r²SCAN+U gives monoclinic Ca2NiSbO6 (#11) a magnetic moment of 1.0 μB per formula unit.